C9H7FO4 (P-1, no. 2)
functional: r²SCAN+rVV10
electric field gradient Vzz at F: 27.8 ×10²¹ V/m²
ηQ(F): 0.24